DFT results

r2SCAN+U+rVV10 gives monoclinic CsIn2TiI6 (Cm) a magnitude of the Ti spin magnetic moment with spin-orbit coupling of 0.95 μ_B.
r2SCAN meta-GGA gives cubic Co2ZnSn (Fm-3m) a magnitude of the Co spin magnetic moment with spin-orbit coupling of 0.91 μ_B.
r2SCAN meta-GGA predicts that monoclinic Pa8ZrS17 (C2/m) has a magnitude of the Zr spin magnetic moment with spin-orbit coupling of 0.22 μ_B and a net spin moment with SOC of 9.10 μB per formula unit.
r2SCAN+U predicts that orthorhombic CaMnSnO4 (Imma) has a magnitude of the Mn spin magnetic moment with spin-orbit coupling of 4.26 μ_B.
r2SCAN meta-GGA predicts that tetragonal CoIr5Ga4 (P4/mmm) has a magnitude of the Co spin magnetic moment with spin-orbit coupling of 2.15 μ_B and a net spin moment with SOC of 2.72 μB per formula unit.
r2SCAN+rVV10 predicts that trigonal CrTeCl (P3m1) has a magnitude of the Cr spin magnetic moment with spin-orbit coupling of 3.10 μ_B and a magnitude of the Te spin magnetic moment with spin-orbit coupling of 0.23 μ_B.
r2SCAN meta-GGA predicts that monoclinic MnPd6Pt2 (C2/m) has a magnitude of the Mn spin magnetic moment with spin-orbit coupling of 4.09 μ_B.
r2SCAN+rVV10 predicts that orthorhombic CeTeCl (Pnma) has a magnitude of the Ce spin magnetic moment with spin-orbit coupling of 1.00 μ_B.